Simulation summary

| Formula | Symmetry | Functional | Result |
|---|---|---|---|
| EuGe2-type Ge$_2$Sr | - | PBE0 | unit cell volume 76.02 Å³; number of atoms in the cell 3 |
| Hf2SnS4Se2 | P3m1 | rev-vdW-DF2 | volume of the unit cell 210.6 Å³; number of atoms in the cell 9 |
| CaH$_6$Hf | C2/m | LDA | volume of the conventional unit cell (Z = 2) 118.6 Å³ |
| Co$_3$MgO$_4$ | P3m1 | PBEsol | volume of the unit cell (8 atoms) 89.87 Å³ |
| KNO$_2$ | Imm2 | LDA | unit-cell volume 134.4 Å³; number of formula units Z 2 |
| LiPd2Al | Fm-3m | PBE | unit-cell volume 219.8 Å³; number of formula units Z 4 |
| NaMn3SbO6 | C2 | r²SCAN+U | conventional cell volume (Z = 2) 272.1 Å³; volume per atom 12.37 Å³ |
| LaIn(BO3)2 | R-3 | r²SCAN | volume of the unit cell (hexagonal axes) 364.2 Å³; number of formula units Z 3; volume per atom 12.14 Å³ |
| CaHf$_2$Ir$_2$ | Fmmm | r²SCAN+SOC | conventional cell volume 437.6 Å³; number of formula units Z 4 |
| MgRhCu2 | P4/mmm | PET-OMat-S (machine-learned potential) | unit cell volume (4 atoms) 54.47 Å³ |
| Sr21B6N20 | P2 | r²SCAN | unit cell volume (47 atoms) 859.6 Å³ |
| Sn2Ta2O7 | Fd-3m | LDA | cell volume (Z = 8) 1162 Å³ |
| Ba2Mg2AsPH2 | P31m | PBEsol | unit cell volume 499.1 Å³; number of formula units Z 3 |
| HgPd$_{12}$Th$_3$ | P4/mmm | r²SCAN | unit cell volume (16 atoms) 286.1 Å³; volume per atom 17.88 Å³ |
| Ti3Co3RuAl | C2221 | CHGNet 0.3.0 (machine-learned potential) | volume of the conventional unit cell (32 atoms) 425.8 Å³ |
| Bi$_2$GeSe$_5$ | Cmc2$_1$ | r²SCAN+rVV10 | volume of the conventional unit cell (Z = 4) 977.6 Å³; volume per atom 30.55 Å³ |
| F$_6$IRb | R-3m | r²SCAN | conventional cell volume (hexagonal axes, Z = 3) 416.6 Å³ |
| HfN$_8$Si$_5$ | I-4 | GFN1-xTB (tight binding) | cell volume V 308.9 Å³; number of atoms in the cell 28 |
| V4LiCuC2 | P-6m2 | WC | volume of the conventional unit cell (8 atoms) 96.49 Å³; volume per atom 12.06 Å³ |
| Ag$_4$AsBiK$_2$ | Pmm2 | r²SCAN | unit cell volume (Z = 1) 223.9 Å³ |
| tetragonal AuCl$_3$Cs perovskite | - | HSE06+D3 | cell volume (20 atoms) 592.2 Å³ |
| CCdZr$_3$ | Cmcm | PBEsol | unit cell volume (20 atoms) 367.7 Å³; volume per atom 18.39 Å³ |
| ordered Sn$_{0.125}$Ge$_{0.875}$ | I-42m | LDA | volume of the conventional unit cell 305.3 Å³; number of atoms in the cell 16; volume per atom 19.08 Å³ |
| AlCo$_5$Ni$_4$ | P3m1 | r²SCAN | unit cell volume 109.2 Å³; number of atoms in the cell 10 |